Task: estimate the r2SCAN + SOC result for rock-salt PbSe (space group Fm-3m) (remark: The undoped crystal's own electrons and holes change the coefficient by 10 μV/K or more up to 10¹⁸ per cm³ at 300 K, up to 10¹⁹ at 600 K and up to 10²⁰ at 900 K, and the second set's often at heavier doping and lower temperature too. Those values hang on the gap, and on giving electrons and holes the same relaxation time. r2SCAN usually makes a gap too narrow. HSE06 gives these bands a gap of 0.14 eV).
Answer: σ/τ (undoped, 300 K) 0.30 ×10¹⁸ per Ω m s, σ/τ (undoped, 600 K) 1.4 ×10¹⁸ per Ω m s and σ/τ (undoped, 900 K) 3.6 ×10¹⁸ per Ω m s

Q: What does r2SCAN + SOC give for Ge4Te3S (space group P2/c) (remark: The undoped crystal's own electrons and holes change the coefficient by 10 μV/K or more up to 10¹⁸ per cm³ at 600 K and up to 10¹⁹ at 900 K, and the second set's often at heavier doping and lower temperature too. Those values hang on the gap, and on giving electrons and holes the same relaxation time. r2SCAN usually makes a gap too narrow. HSE06 gives these bands a gap of 0.65 eV)?
A: The relaxation-time-normalized electrical conductivity of the undoped crystal along its most conductive axis at 300 K is 0.0023 ×10¹⁸ per Ω m s, the relaxation-time-normalized electrical conductivity of the undoped crystal along its most conductive axis at 600 K is 0.38 ×10¹⁸ per Ω m s, the relaxation-time-normalized electrical conductivity of the undoped crystal along its most conductive axis at 900 K is 3.1 ×10¹⁸ per Ω m s, the σ$_{2}$/τ (undoped, 300 K) is 0.0018 ×10¹⁸ per Ω m s, the σ$_{2}$/τ (undoped, 600 K) is 0.24 ×10¹⁸ per Ω m s and the σ$_{2}$/τ (undoped, 900 K) is 1.8 ×10¹⁸ per Ω m s.

Q: What does HSE06 + SOC give for LiNbO3-type ZnPbO$_{3}$?
A: The σ/τ (undoped, 900 K) is 0.011 ×10¹⁸ per Ω m s.

Q: What does r2SCAN + SOC give for ordered In$_{0.25}$Ga$_{0.75}$Sb (space group P-43m) (remark: The undoped crystal's own electrons and holes change the coefficient by 10 μV/K or more up to 10¹⁹ per cm³ at 300 K, up to 10¹⁹ at 600 K and up to 10¹⁹ at 900 K, and the second set's often at heavier doping and lower temperature too. Those values, of which some even have their sign reversed, hang on the gap, and on giving electrons and holes the same relaxation time. r2SCAN can close a real gap)?
A: The σ/τ (undoped, 300 K) is 0.31 ×10¹⁸ per Ω m s, the σ/τ (undoped, 600 K) is 0.81 ×10¹⁸ per Ω m s and the σ/τ (undoped, 900 K) is 1.9 ×10¹⁸ per Ω m s.

Q: What does r2SCAN + SOC give for BaAu2GeSeS3 (space group P1) (remark: The undoped crystal's own electrons and holes change the coefficient by 10 μV/K or more up to 10¹⁸ per cm³ at 900 K, and the second set's often at heavier doping and lower temperature too. Those values hang on the gap, and on giving electrons and holes the same relaxation time. r2SCAN usually makes a gap too narrow. HSE06 gives these bands a gap of 1.44 eV)?
A: The relaxation-time-normalized electrical conductivity of the undoped crystal along its most conductive axis at 600 K is 0.00032 ×10¹⁸ per Ω m s, the relaxation-time-normalized electrical conductivity of the undoped crystal along its most conductive axis at 900 K is 0.014 ×10¹⁸ per Ω m s, the σ$_{2}$/τ (undoped, 600 K) is 0.00025 ×10¹⁸ per Ω m s, the σ$_{2}$/τ (undoped, 900 K) is 0.011 ×10¹⁸ per Ω m s, the undoped electrical conductivity over relaxation time along the third principal axis at 600 K is 0.00023 ×10¹⁸ per Ω m s and the undoped electrical conductivity over relaxation time along the third principal axis at 900 K is 0.010 ×10¹⁸ per Ω m s.

Q: What does HSE06 + SOC give for tantalum triselenide (space group P2$_{1}$/m)?
A: The σ/τ (undoped, 300 K) is 4.5 ×10¹⁸ per Ω m s, the σ/τ (undoped, 600 K) is 8.5 ×10¹⁸ per Ω m s and the σ/τ (undoped, 900 K) is 12 ×10¹⁸ per Ω m s.

Q: What does HSE06 + SOC give for B8 magnesium telluride?
A: The σ$_{a}$/τ (undoped, 600 K) is 2.4e-05 ×10¹⁸ per Ω m s, the σ$_{a}$/τ (undoped, 900 K) is 0.0027 ×10¹⁸ per Ω m s, the σ$_{cc}$/τ at zero doping and T = 600 K is 4.5e-05 ×10¹⁸ per Ω m s and the σ$_{cc}$/τ at zero doping and T = 900 K is 0.0045 ×10¹⁸ per Ω m s.

Q: What does r2SCAN + SOC give for Ga$_{2}$Sr$_{3}$P$_{4}$ (space group Pnnm) (remark: The undoped crystal's own electrons and holes change the coefficient by 10 μV/K or more up to 10¹⁹ per cm³ at 900 K, and the second set's often at heavier doping and lower temperature too. Those values hang on the gap, and on giving electrons and holes the same relaxation time. r2SCAN usually makes a gap too narrow. HSE06 gives these bands a gap of 1.20 eV)?
A: The σ$_{a}$/τ (undoped, 600 K) is 0.00071 ×10¹⁸ per Ω m s, the σ$_{a}$/τ (undoped, 900 K) is 0.017 ×10¹⁸ per Ω m s, the intrinsic σ/τ along b at 600 K is 0.0013 ×10¹⁸ per Ω m s, the intrinsic σ/τ along b at 900 K is 0.025 ×10¹⁸ per Ω m s, the σ$_{cc}$/τ at zero doping and T = 600 K is 0.0091 ×10¹⁸ per Ω m s and the σ$_{cc}$/τ at zero doping and T = 900 K is 0.21 ×10¹⁸ per Ω m s.

Task: estimate the r2SCAN + SOC result for CdAg$_{4}$Si$_{2}$S$_{7}$ (space group Cc).
Answer: relaxation-time-normalized electrical conductivity of the undoped crystal along its most conductive axis at 900 K 0.00021 ×10¹⁸ per Ω m s, σ$_{2}$/τ (undoped, 900 K) 0.00017 ×10¹⁸ per Ω m s and undoped electrical conductivity over relaxation time along the third principal axis at 900 K 0.00016 ×10¹⁸ per Ω m s

Q: What does r2SCAN + SOC give for Sn$_{2}$AgAs$_{3}$ (space group Cc) (remark: The undoped crystal's own electrons and holes change the coefficient by 10 μV/K or more up to 10¹⁹ per cm³ at 300 K, up to 10²⁰ at 600 K and up to 10²⁰ at 900 K, and the second set's often at heavier doping and lower temperature too. Those values, of which some even have their sign reversed, hang on the overlap, and on giving electrons and holes the same relaxation time. r2SCAN can close a real gap. HSE06 gives these bands a gap of 0.04 eV)?
A: The relaxation-time-normalized electrical conductivity of the undoped crystal along its most conductive axis at 300 K is 5.6 ×10¹⁸ per Ω m s, the relaxation-time-normalized electrical conductivity of the undoped crystal along its most conductive axis at 600 K is 11 ×10¹⁸ per Ω m s, the relaxation-time-normalized electrical conductivity of the undoped crystal along its most conductive axis at 900 K is 19 ×10¹⁸ per Ω m s, the σ$_{2}$/τ (undoped, 300 K) is 2.3 ×10¹⁸ per Ω m s, the σ$_{2}$/τ (undoped, 600 K) is 5.0 ×10¹⁸ per Ω m s and the σ$_{2}$/τ (undoped, 900 K) is 9.0 ×10¹⁸ per Ω m s.

Task: estimate the r2SCAN + SOC result for Mg2HfTiN4 (space group P2/m) (remark: The undoped crystal's own electrons and holes change the coefficient by 10 μV/K or more up to 10¹⁸ per cm³ at 900 K, and the second set's often at heavier doping and lower temperature too. Those values hang on the gap, and on giving electrons and holes the same relaxation time. r2SCAN usually makes a gap too narrow. HSE06 gives these bands a gap of 1.54 eV).
Answer: relaxation-time-normalized electrical conductivity of the undoped crystal along its most conductive axis at 600 K 0.0014 ×10¹⁸ per Ω m s, relaxation-time-normalized electrical conductivity of the undoped crystal along its most conductive axis at 900 K 0.051 ×10¹⁸ per Ω m s, σ$_{2}$/τ (undoped, 600 K) 0.0013 ×10¹⁸ per Ω m s, σ$_{2}$/τ (undoped, 900 K) 0.047 ×10¹⁸ per Ω m s, undoped electrical conductivity over relaxation time along the third principal axis at 600 K 0.00074 ×10¹⁸ per Ω m s and undoped electrical conductivity over relaxation time along the third principal axis at 900 K 0.031 ×10¹⁸ per Ω m s

Q: What does HSE06 + SOC give for SrSi$_{7}$P$_{10}$ (space group P1)?
A: The relaxation-time-normalized electrical conductivity of the undoped crystal along its most conductive axis at 900 K is 0.0036 ×10¹⁸ per Ω m s, the σ$_{2}$/τ (undoped, 900 K) is 0.0019 ×10¹⁸ per Ω m s and the undoped electrical conductivity over relaxation time along the third principal axis at 900 K is 0.0018 ×10¹⁸ per Ω m s.